Simulation summary

revPBE predicts that tetragonal thallium indium ditelluride (space group No. 140) has a formation energy from the elements of -0.39 eV per atom. r2SCAN meta-GGA gives Na₂NbOF₅ (space group No. 8) a formation energy from the elements of -3.19 eV per atom. r2SCAN meta-GGA gives Cu2ZnO4 (space group I41/a) a formation energy from the elements of -0.85 eV per atom. r2SCAN meta-GGA predicts that zinc silicon arsenide (space group No. 33) has a formation energy from the elements of -0.27 eV per atom. Experimentally, ZnSiAs2 (I-42d) has a formation enthalpy of -92.9 kJ/mol. r2SCAN+U predicts that TlNi(CO3)2 (space group R-3) has a formation energy from the elements of -1.34 eV per atom. r2SCAN meta-GGA predicts that Zr₃PbO (space group No. 63) has a formation energy from the elements of -1.25 eV per atom. r2SCAN meta-GGA predicts that BaCaF2 (space group R-3m) has a formation energy from the elements of -3.12 eV per atom. r2SCAN+rVV10 gives C₆H₁₈N₄O₆ (space group No. 14) a formation energy from the elements of -0.35 eV per atom. WC gives Cs₃Au₂I (space group No. 15) (remark: doubtful: it includes the strain energy of another functional's geometry) a formation energy from the elements of -0.65 eV per atom. r2SCAN+rVV10 gives Rb₂KTl₃Cl₆ (space group No. 12) a formation energy from the elements of -1.72 eV per atom. vdW-DF-cx gives Ca₃Al₂Si₃O₁₂ garnet a formation energy from the elements of -3.19 eV per atom. In experiments on it, the formation enthalpy is -6640 kJ/mol (grossular, 298.15 K). r2SCAN meta-GGA gives RaAu₂SnS₄ (space group No. 50) a formation energy from the elements of -0.85 eV per atom. GGA-PBE predicts that Pb₃(B₃O₇)(NO₃) (space group No. 62) has a formation energy from the elements of -1.61 eV per atom. r2SCAN meta-GGA gives Y₆N₃SeS₂ (space group No. 12) a formation energy from the elements of -2.04 eV per atom. r2SCAN meta-GGA gives VSi₂C₃ (space group No. 36) a formation energy from the elements of -0.11 eV per atom. r2SCAN meta-GGA predicts that EuRu₂CP (space group No. 63) has a formation energy from the elements of -0.62 eV per atom. r2SCAN meta-GGA predicts that Ti₆PdZn (space group No. 200) has a formation energy from the elements of -0.23 eV per atom. r2SCAN meta-GGA gives Mn₃Co₂₀B₆ (space group No. 225) a formation energy from the elements of -0.13 eV per atom. SevenNet-0 (machine-learned potential) gives Cs2SnF3Br (space group I4mm) a formation energy from the elements of -2.30 eV per atom. optPBE-vdW gives lithium aluminum disulfide (space group No. 122) a formation energy from the elements of -1.48 eV per atom. r2SCAN+rVV10 predicts that La₄FeCl₅ (space group No. 12) has a formation energy from the elements of -1.89 eV per atom. r2SCAN meta-GGA gives AgCu₂AsS₄ (space group No. 121) a formation energy from the elements of -0.24 eV per atom. r2SCAN meta-GGA gives AgGa₃As₂Se₂ (space group No. 115) a formation energy from the elements of -0.48 eV per atom. HSE06 hybrid DFT gives Ga₂PSb (space group No. 26) a formation energy from the elements of -0.32 eV per atom.